- cubic Hf1 O3 Ra1 (Pm-3m): r2SCAN meta-GGA V/N 15 Å^3/atom